DFT results

## YCuMo2O8 in P1
DFT-r2SCAN results
effective mass of electrons: 1.60 m_e